Calculated properties

## Zr13Zn2(0 3 2) (No. 2)
r2SCAN meta-GGA results
work function: 3.86 eV

## LuCu2Si2(1 0 0) (No. 139), 5.8 Å film
r2SCAN+SOC results
work function: 4.41 eV

## Hg5Pb(1 0 2) (No. 59)
DFT (PBEsol) results
work function: 4.27 eV

## ScRh3Ga2(11-20) (No. 164), ScRh3Ga2 termination above ScRh3Ga2
r2SCAN meta-GGA results
work function: 4.47 eV

## Zr3C2N (P-3m1), (10-10) surface, 8.5 Å film
DFT (PBEsol) results
work function: 4.03 eV

## D022 HfAl3(0 0 1), HfAl termination above 2 Al
r2SCAN meta-GGA results
work function: 4.01 eV

## HfZnGa (P-6m2), (11-20) surface
r2SCAN meta-GGA results
work function: 4.59 eV

## FeRh2Cd (P4/mmm), (110) surface
r2SCAN meta-GGA results
work function: 4.62 eV

## Ta2VO6(0 0 1) (No. 141)
r2SCAN meta-GGA results
work function: 2.88 eV

## Hf2Ti2N3(0 0 1) (No. 12), 10.1 Å film
HSE06 hybrid DFT results
work function: 3.44 eV

## BaPt2Ga3(1 2 0) (No. 63)
r2SCAN meta-GGA results
work function: 3.11 eV

## LaNi3Al9(0001) (No. 155), La2Al3 termination above 3 Al
r2SCAN meta-GGA results
work function: 3.15 eV